[r2SCAN+rVV10] Cs₂RbScBi₂ intermetallic (Ibam): energy above hull = 0.0 meV/atom, cohesive energy = 2.63 eV/atom, density = 4.90 g/cm³, formation energy with spin-orbit coupling = -0.669 eV/atom
[r2SCAN] Hf4TiN4 (I4/m): sizes of spin moments (with spin-orbit coupling, Ti) = 0.20 μB, net spin moment (with spin-orbit coupling) = 0.47 μB per formula unit
[r2SCAN] LaAgSi (Immm): unscreened plasma energy of free electrons = 1.75 eV, least unscreened plasma energy over polarisations = 1.44 eV, lowest plasmon = 12.73 eV, sunlight absorbed by an opaque piece = 50 %, daylight through a 10 nm film = 28 %, width of hyperbolic range = 0.00 eV
[r2SCAN] FeCo15Ni4 (P4/mmm): mean Bader basin volume (Fe) = 10.6 Å³, mean Bader basin volume (Co) = 10.7 Å³, mean Bader basin volume (Ni) = 11.0 Å³
[HSE06] C₄H₇InO₅(010) (Cmcm), top layer 2 H (out of C₂H₂), then 2 C (out of C₂H₂), 4 H, H, 2 C, 4 O, O, 2 H (out of C₂H₂), 2 In, 2 C (out of C₂H₂) and 4 H, from the bulk band edges: surface ionization energy = 6.79 eV
[r2SCAN+rVV10 shifted to the HSE06 gap] rubidium thallium ruthenium bromide (RbTlRuBr₆) (P312): onset of direct absorption at 10 per μm = 1.38 eV
[r2SCAN+rVV10] Au(H5O2)(NO3)4·H2O (C2/c): volume = 9.9 Å³/atom
[r2SCAN shifted to the HSE06 gap] yttrium aluminum sulfide (YAlS₃) (R3̄): onset of direct absorption at 1 per μm = 3.23 eV, computed onset above band gap = 0.27 eV, onset of direct absorption at 10 per μm = 3.69 eV, direct absorption at 589 nm = 0.00 per μm, efficiency of an ideal solar cell 0.5 μm thick by direct absorption = 2.4 %
[r2SCAN+rVV10] P-6m2 TaN(11-20) on P63mc ZnO(11-20): shortest distance across = 2.01 Å, interface dipole = 0.33 eV
[r2SCAN+rVV10] C₁₅H₉N₃O₂ (P1̄): gap slope with pressure = -93.4 meV/GPa, computed gap slope with log volume = 1.25 eV, computed least direct gap slope with log volume = 1.18 eV, hydrostatic bulk modulus = 13.4 GPa
[r2SCAN+rVV10 shifted to the HSE06 gap] rubidium zirconium selenide (Rb₂ZrSe₃) (Cmcm): refractive index at long wavelengths = 2.23, electronic permittivity = 4.96, refractive index at 589 nm = 2.66, birefringence at long wavelengths = 0.220, birefringence at 589 nm = 0.991, onset of direct absorption at 1 per μm = 2.08 eV
[r2SCAN+DMFT at 600 K with a fixed double counting] mu-phase Ta₇Fe₆: magnetic ions' share of the states at the poorer edge of the gap by DMFT, taken as 0 if there is no gap or a wide band sets it = 0.00 %